Crystal; Symmetry; Functional; Result
NbAs; I41md; SCAN; "cell volume V 138.5 Å³; number of formula units Z 4"
Ba2TiSnO6; No. 123; DFT (PBEsol); conventional cell volume (10 atoms) 133.1 Å³
Sc2TaN3; No. 194; r2SCAN meta-GGA; "unit-cell volume 130.7 Å³; number of formula units Z 2"
LiSn2Br5; No. 1; DFT (PBEsol); "unit cell volume 254.1 Å³; number of atoms in the cell 8"